First-principles data

formula, space group, method, result
Au₉Pt₂Li, P-3m1, TM, unit-cell volume 196.9 Å³; number of formula units Z 1
BAlP₂, R3m, r²SCAN, "unit-cell volume (hexagonal axes, 12 atoms) 192.0 Å³"
Zn₄Pb₃CdSe₈, P3m1, GGA-PBEsol, unit-cell volume (Z = 1) 445.5 Å³
BiInO₄, Cmmm, SevenNet-0 (machine-learned potential), unit-cell volume (12 atoms) 168.8 Å³; volume per atom 14.07 Å³
Pd₃Ge, Pm-3m, revTPSS, unit-cell volume (4 atoms) 57.94 Å³; volume per atom 14.48 Å³
ordered Sc₀.₅Al₀.₅N, Pmmn, PET-OMat-S (machine-learned potential), unit-cell volume 80.42 Å³; number of atoms in the cell 8
GaAl₃Ta₄B₄, Cm, MACE-MPA-0 (machine-learned potential), unit-cell volume (24 atoms) 302.7 Å³
Hf₅Bi₂S₁₃, C2/m, r2SCAN+rVV10, unit-cell volume 962.4 Å³; number of formula units Z 2; volume per atom 24.06 Å³
TaBa₂ScO₆, Pmm2, SevenNet-l3i5 (machine-learned potential), unit-cell volume 145.2 Å³; number of atoms in the cell 10
PdIr₉W₂, P4/mmm, r²SCAN, unit-cell volume (Z = 1) 173.5 Å³
VTlF3, Pm-3m, r²SCAN, unit-cell volume (5 atoms) 73.01 Å³
VIr2NbO8, Pm, PET-OMat-S (machine-learned potential), unit-cell volume 135.5 Å³; number of atoms in the cell 12
In₂NiCu₂Ag₃, Amm2, GGA-PBEsol, unit-cell volume (16 atoms) 248.7 Å³
Ni₄Ti₂P₃, P2₁/m, r2SCAN+rVV10, unit-cell volume (36 atoms) 425.9 Å³
V₂LiO₄, P2₁/m, vdW-DF, unit-cell volume 160.5 Å³; number of atoms in the cell 14
IrHf₅, C2/m, HISS, unit-cell volume 251.4 Å³; number of formula units Z 2
NbLiF₆, R-3, GGA-PBE, unit-cell volume (hexagonal axes) 369.4 Å³; number of formula units Z 3
Sn₂AlPd₉, P-3m1, HSE, unit-cell volume (12 atoms) 186.1 Å³
Ti₂Ca₂S₅O, Fmm2, GGA-PBEsol, unit-cell volume 721.7 Å³; number of atoms in the cell 40; volume per atom 18.04 Å³
TiCdLi₂O₄, I-42m, r2SCANh, unit-cell volume 188.3 Å³; number of atoms in the cell 16
CoBaOSe, Cmcm, GGA-PBEsol, unit-cell volume (Z = 4) 316.2 Å³; volume per atom 19.76 Å³
antiperovskite InSc₃N, -, GGA-PBEsol, unit-cell volume (5 atoms) 85.95 Å³; volume per atom 17.19 Å³
V₂TiSi₂, P4/mbm, SOGGA11, unit-cell volume (10 atoms) 144.7 Å³; volume per atom 14.47 Å³
HgPbF₃, Cmce, r²SCAN, unit-cell volume 677.6 Å³; number of formula units Z 8